Computed values

Compound  Symmetry  Theory  Result
Ca₂Mn(BO₃)₂  C2/m  r²SCAN+U  average electron effective mass 0.83 m_e
Gd₂Zr₂O₇ (gadolinium zirconate)  C2/m  DFT-r2SCAN  ⟨q_Bader⟩(Gd) 2.19 e; ⟨q_Bader⟩(Zr) 2.59 e; ⟨q_Bader⟩(O) -1.37 e
CsPb₂PuO₆  R3  DFT-r2SCAN  average volume per atom 20.1 Å³/atom
PtAg₃Au₁₂  P4/mmm  DFT-r2SCAN  CIELAB lightness L* 83; redness (a*) 6; b* value 14; metric chroma C*ab 15
HgWSe2  P-6m2  HSE06+D3  average volume per atom 21.1 Å³/atom
Ti₂PdAl₃  R3̄m  MACE-MPA-0 (machine-learned potential)  frequency of the lowest Γ-point optical mode (negative values denote imaginary frequencies) 85.31 1/cm
Ba₂Sr₆MnTi₇O₂₄  Cmm2  r²SCAN+U  average electron effective mass 1.90 m_e
Mn₂FeSi  I4/mmm  DFT-r2SCAN  average volume per atom 12.1 Å³/atom